Task: estimate the r2SCAN meta-GGA result for La4AuSn8 (space group Pmm2).
Answer: computed electronic band gap 0.00 eV

Q: What does r2SCAN+U shifted to the HSE06 gap give for FeMnBiSrO6 (space group #146)?
A: The computed E_onset − E_g is 0.24 eV, the energy at which direct absorption first reaches 10 per micrometre is 3.06 eV, the α_dir(589 nm) is 0.00 per μm and the limiting efficiency of a 0.5-micrometre-thick solar cell based on the direct absorption spectrum is 7.9 %.